Computed values

compound	space group	method	result
CsCl-type LiHg	Pm-3m	r2SCAN	cell volume 35.77 Å³; number of atoms in the cell 2
Zr2RhPtCuSn2	R3m	r2SCAN+rVV10	cell volume (hexagonal axes) 392.1 Å³; number of atoms in the cell 21; volume per atom 18.67 Å³